DFT results

| crystal | symmetry | method | result | experiment |
|---|---|---|---|---|
| PbCdSnBr6 | P42nm | r²SCAN+rVV10 | E_above_hull 66 meV per atom; cohesion energy 2.78 eV atom⁻¹; D_calc 4.95 g/cm^3; formation energy with SOC -0.876 eV atom⁻¹ | - |
| Ba3B6O11(OH)2 | Pc | DFT-r2SCAN | E_above_hull 0.0 meV per atom; cohesion energy 6.23 eV atom⁻¹; D_calc 4.11 g/cm^3 | - |
| Mn3S4 | P-1 | DFT-r2SCAN | E_above_hull 21 meV per atom; cohesion energy 4.03 eV atom⁻¹; D_calc 3.80 g/cm^3 | - |
| Tl3OsBr2Cl6 | C2/m | r²SCAN+rVV10 | E_above_hull 92 meV per atom; cohesion energy 3.05 eV atom⁻¹; D_calc 5.47 g/cm^3; formation energy with SOC -0.800 eV atom⁻¹ | - |
| SrCrAmO4 | I4mm | r²SCAN+U | E_above_hull 0.0 meV per atom; D_calc 8.21 g/cm^3; formation energy with SOC -2.964 eV atom⁻¹ | - |
| C10H12N2O2S | P-1 | r²SCAN+rVV10 | E_above_hull 174 meV per atom; cohesion energy 4.79 eV atom⁻¹; D_calc 1.41 g/cm^3 | - |
| RbGa(SeO4)2 | C2/m | DFT-r2SCAN | E_above_hull 0.0 meV per atom; cohesion energy 3.85 eV atom⁻¹; D_calc 3.99 g/cm^3 | - |
| NaLi3MnH6 | R-3m | DFT-r2SCAN | E_above_hull 36 meV per atom; cohesion energy 2.40 eV atom⁻¹; D_calc 1.61 g/cm^3 | - |
| CsK(H6TeO6)(SO4) | P21/c | DFT-r2SCAN | E_above_hull 0.0 meV per atom; cohesion energy 3.86 eV atom⁻¹; D_calc 3.28 g/cm^3; formation energy with SOC -1.394 eV atom⁻¹ | - |
| YMnInTe3 | Pnma | r²SCAN+rVV10 | E_above_hull 31 meV per atom; cohesion energy 3.93 eV atom⁻¹; D_calc 5.65 g/cm^3; formation energy with SOC -0.924 eV atom⁻¹ | - |
| ZrRuTe | F-43m | DFT-r2SCAN | E_above_hull 0.0 meV per atom; cohesion energy 5.58 eV atom⁻¹; D_calc 8.53 g/cm^3; formation energy with SOC -0.816 eV atom⁻¹ | - |
| FrTl2NbS4 | I-42m | r²SCAN+rVV10 | E_above_hull 24 meV per atom; D_calc 5.65 g/cm^3; formation energy with SOC -0.943 eV atom⁻¹ | - |
| KNa4BiO5 | C2/m | DFT-r2SCAN | E_above_hull 36 meV per atom; cohesion energy 3.42 eV atom⁻¹; D_calc 4.09 g/cm^3; formation energy with SOC -1.413 eV atom⁻¹ | - |
| RbZnBP2O8 | P-1 | DFT-r2SCAN | E_above_hull 0.0 meV per atom; cohesion energy 5.33 eV atom⁻¹; D_calc 3.30 g/cm^3 | density 3.304 g/cm³ (triclinic, calculated from X-ray cell) |
| Li3Tl3CdBr8 | R-3m | r²SCAN+rVV10 | E_above_hull 44 meV per atom; cohesion energy 2.92 eV atom⁻¹; D_calc 5.40 g/cm^3; formation energy with SOC -1.214 eV atom⁻¹ | - |
| BaLaAuS3 | Cmcm | r²SCAN+rVV10 | E_above_hull 27 meV per atom; cohesion energy 5.14 eV atom⁻¹; D_calc 6.16 g/cm^3; formation energy with SOC -1.890 eV atom⁻¹ | - |